Computed values

At the r2SCAN+U level, Cr2Al3Y3O12 (space group Ia-3d, #230) shows an isochoric heat capacity (50 K) of 26 J/(mol K), an isochoric heat capacity (100 K) of 108 J/(mol K), an isochoric heat capacity (200 K) of 264 J/(mol K), an isochoric heat capacity (298 K) of 354 J/(mol K), an isochoric heat capacity (600 K) of 452 J/(mol K) and an isochoric heat capacity (1000 K) of 482 J/(mol K).

At the DFT (r2SCAN) level, AlV5C2 (space group Immm, #71) shows an energy above hull of 90 meV/atom, a cohesive energy of 5.71 eV/atom, a states at Fermi level of 0.47 per eV per atom, an unenhanced Sommerfeld coefficient of 8.80 mJ/(mol K²) and a density of 5.55 g/cm³.

According to DFT (r2SCAN), Zn4Rh4La3 (space group Immm, #71) has an energy above hull of 61 meV/atom, a cohesive energy of 4.22 eV/atom, a states at Fermi level of 0.46 per eV per atom, an unenhanced Sommerfeld coefficient of 12.0 mJ/(mol K²) and a density of 8.43 g/cm³.

According to DFT (r2SCAN), GaV4MgC2 (space group P-6m2, #187) has an energy above hull of 62 meV/atom, a cohesive energy of 5.25 eV/atom, a states at Fermi level of 0.52 per eV per atom, an unenhanced Sommerfeld coefficient of 9.68 mJ/(mol K²) and a density of 5.35 g/cm³.